First-principles data

Calculations on V₃B₄ (Immm) with DFT-r2SCAN yield a ΔEf of -0.88 eV atom⁻¹. As measured, it has a formation enthalpy of -486.6 kJ/mol (298 K).

With DFT-r2SCAN, we obtain for YCoSi (P4/nmm) (ISPIN = 1) a ΔEf of -0.70 eV atom⁻¹.

Calculations on AlP₂ (P6/mmm) with DFT-r2SCAN yield a ΔEf of 0.50 eV atom⁻¹.

With DFT-r2SCAN, we obtain for LiCa₂FeN₂ (I-42m) a ΔEf of -0.75 eV atom⁻¹.

Calculations on Ag₆GaO₂ (P-3m1) (ISPIN = 1) with DFT-r2SCAN yield a ΔEf of -0.60 eV atom⁻¹.

Calculations on NaV₂O₅ (Pmmn) with DFT-r2SCAN yield a ΔEf of -2.57 eV atom⁻¹.

Calculations on Li4BeTeI4 (P3m1) with DFT-r2SCAN yield a ΔEf of -1.14 eV atom⁻¹.

Calculations on BiPt2O4 (I41/a) with DFT-r2SCAN yield a ΔEf of -0.86 eV atom⁻¹.

With DFT-r2SCAN, we obtain for BaRhInSn₂ (I4mm) a ΔEf of -0.61 eV atom⁻¹.

With DFT-PBE, we obtain for TbCo₄B₄ (P4₂/nmc) a ΔEf of -0.50 eV atom⁻¹.

With DFT-r2SCAN, we obtain for SrIn₈ (I4/mmm) a ΔEf of -0.18 eV atom⁻¹.

With r2SCAN+D4, we obtain for 1T-Lu₂CCl₂ (P-3m1) a ΔEf of -1.87 eV atom⁻¹.